First-principles data

formula, space group, method, H2 release energy [eV per molecule], first-stage gravimetric H2 release capacity [%]
ordered Sr1.5Ca0.5RuH6, "P-4m2, No. 115", DFT-r2SCAN, 2.07, 1.75